| compound | symmetry | theory | result | observed |
|---|---|---|---|---|
| hexagonal TiTaInC | #187 | r²SCAN | modulus of rigidity (G) 109 GPa; tensile modulus 269 GPa; Poisson ratio (ν) 0.23; density 9.75 g/cm^3; B 166 GPa; universal anisotropy 0.02 | - |
| rhombohedral TaNbC<sub>2</sub> | #166 | r²SCAN | modulus of rigidity (G) 224 GPa; tensile modulus 546 GPa | - |
| Y3IrPtIn3 | P-6 | r²SCAN | modulus of rigidity (G) 38.5 GPa; tensile modulus 101 GPa; Poisson ratio (ν) 0.31; density 8.96 g/cm^3; B 88.7 GPa; universal anisotropy 0.38 | - |
| rhombohedral Zr<sub>2</sub>MnFe<sub>3</sub> | #166 | r²SCAN | modulus of rigidity (G) 82 GPa; tensile modulus 205 GPa | - |
| Y3Zn2Ga7 | Cmmm | r²SCAN | modulus of rigidity (G) 53.4 GPa; tensile modulus 131 GPa; Poisson ratio (ν) 0.23; density 6.40 g/cm^3; B 80.1 GPa; universal anisotropy 0.08 | - |
| monoclinic Rb<sub>2</sub>Mg(SeO<sub>4</sub>)<sub>2</sub>·6H<sub>2</sub>O | #14 | r²SCAN | modulus of rigidity (G) 9.4 GPa; tensile modulus 25.1 GPa; Poisson ratio (ν) 0.33; density 2.71 g/cm^3; B 25.2 GPa; universal anisotropy 0.76 | - |
| CoMn5(PO4)6 | P1 | r2SCAN+U | modulus of rigidity (G) 45.8 GPa; tensile modulus 124 GPa; Poisson ratio (ν) 0.35; density 3.50 g/cm^3; B 138 GPa; universal anisotropy 1.6 | - |
| Ni3InSn | R-3m | r²SCAN | modulus of rigidity (G) 59 GPa; tensile modulus 154 GPa | - |
| tetragonal Mg<sub>2</sub>WPt<sub>9</sub> | #123 | r²SCAN | modulus of rigidity (G) 100 GPa; tensile modulus 263 GPa | - |
| monoclinic Y<sub>6</sub>AsP<sub>5</sub> | #12 | r²SCAN | modulus of rigidity (G) 62.8 GPa; tensile modulus 152 GPa; Poisson ratio (ν) 0.21; density 4.55 g/cm^3; B 88.3 GPa; universal anisotropy 0.36 | - |
| Y2Cu2Te | P-6m2 | r²SCAN | modulus of rigidity (G) 19.7 GPa; tensile modulus 54.3 GPa; Poisson ratio (ν) 0.38; density 6.20 g/cm^3; B 74.9 GPa; universal anisotropy 1.0 | - |
| orthorhombic La<sub>3</sub>Co<sub>2</sub>Sn<sub>7</sub> | #65 | r²SCAN | modulus of rigidity (G) 40.5 GPa; tensile modulus 103 GPa; Poisson ratio (ν) 0.27; density 7.64 g/cm^3; B 73.4 GPa; universal anisotropy 0.10 | - |
| cubic perovskite SrNbO3 | Pm-3m | r²SCAN | modulus of rigidity (G) 90.0 GPa; tensile modulus 233 GPa; Poisson ratio (ν) 0.30; density 5.76 g/cm^3; B 190 GPa; universal anisotropy 0.67 | - |
| K<sub>2</sub>V<sub>3</sub>O<sub>8</sub> fresnoite | - | r2SCAN+U | modulus of rigidity (G) 19.1 GPa; tensile modulus 49.7 GPa; Poisson ratio (ν) 0.30; density 2.87 g/cm^3; B 29.9 GPa; universal anisotropy 3.8 | - |
| cubic Tb<sub>4</sub>CoCd | #216 | r²SCAN | modulus of rigidity (G) 26.7 GPa; tensile modulus 69.9 GPa; Poisson ratio (ν) 0.31; density 8.92 g/cm^3; B 60.0 GPa; universal anisotropy 0.05 | - |
| monoclinic SbO<sub>2</sub>(OH)·H<sub>2</sub>O | #7 | r2SCAN+rVV10 | modulus of rigidity (G) 49 GPa; tensile modulus 119 GPa | - |
| tetragonal Mg<sub>4</sub>IrAg<sub>3</sub> | #123 | r²SCAN | modulus of rigidity (G) 43.5 GPa; tensile modulus 111 GPa; Poisson ratio (ν) 0.28; density 7.44 g/cm^3; B 84.4 GPa; universal anisotropy 1.1 | - |
| Sr3AgSn3 | C2/m | r²SCAN | modulus of rigidity (G) 26.9 GPa; tensile modulus 65.6 GPa; Poisson ratio (ν) 0.22; density 5.44 g/cm^3; B 39.0 GPa; universal anisotropy 0.10 | - |
| Gd2GeI2 | P-3m1 | r2SCAN+rVV10 | modulus of rigidity (G) 15.5 GPa; tensile modulus 39.2 GPa; Poisson ratio (ν) 0.26; density 6.38 g/cm^3; B 25.2 GPa; universal anisotropy 1.8 | - |
| YSc2Mg2 | Cmcm | PBEsol | modulus of rigidity (G) 18 GPa; tensile modulus 49 GPa | - |
| tetradymite-type Sb<sub>2</sub>Te<sub>2</sub>Se | - | r2SCAN+D4 | modulus of rigidity (G) 18 GPa; tensile modulus 45 GPa | - |
| orthorhombic AgSCN | Pnnm | r²SCAN | modulus of rigidity (G) 6.3 GPa; tensile modulus 17.1 GPa; Poisson ratio (ν) 0.35; density 3.41 g/cm^3; B 17.1 GPa; universal anisotropy 1.8 | AgSCN (C2/c): density 3.746 g/cm³ |
| rhombohedral ZnGaAsS | #160 | r2SCAN+rVV10 | modulus of rigidity (G) 42 GPa; tensile modulus 106 GPa | - |
| rhombohedral HfNb<sub>2</sub>Cr<sub>8</sub>Al | #160 | r²SCAN | modulus of rigidity (G) 82.7 GPa; tensile modulus 221 GPa; Poisson ratio (ν) 0.33; density 8.17 g/cm^3; B 220 GPa; universal anisotropy 0.10 | - |